Computed values

formula & symmetry & theory & result \\
\hline
CeAu4Zn2 & I4/mmm & r²SCAN & energy above the convex hull 0.0 meV/atom; cohesive energy 3.48 eV atom⁻¹; DOS at E$_{F}$ 0.50 per eV per atom; band value of the electronic specific heat coefficient 8.26 mJ/(mol K²); volumetric mass density 13.4 g cm⁻³ \\
BCCoLa & #9 & PBEsol+DMFT & electronic specific-heat coefficient γ 6.712 mJ/(mol K²) \\